Computed values

crystal	space group	functional	remark	result
orthorhombic MgCaBaTe3	Cmcm, No. 63	HSE06 + spin-orbit coupling	-	undoped Seebeck coefficient (a, 900 K) -644 μV/K; undoped Seebeck coefficient (b, 900 K) -494 μV/K; undoped Seebeck coefficient (c, 900 K) 86 μV/K
PtSe4	P21/c	r2SCAN + spin-orbit coupling	The undoped crystal's own electrons and holes change the coefficient by 10 μV/K or more up to 10²¹ per cm³ at 300 K, up to 10²¹ at 600 K and up to 10²¹ at 900 K, and the second set's often at heavier doping and lower temperature too. Those values, of which some even have their sign reversed, hang on the overlap, and on giving electrons and holes the same relaxation time. r2SCAN can close a real gap. HSE06 gives these bands no gap	undoped Seebeck coefficient (third, 300 K) -26 μV/K; undoped Seebeck coefficient (third, 600 K) -49 μV/K; undoped Seebeck coefficient (third, 900 K) -65 μV/K
La2Bi4O9	C2	r2SCAN + spin-orbit coupling	-	undoped Seebeck coefficient (900 K) -350 μV/K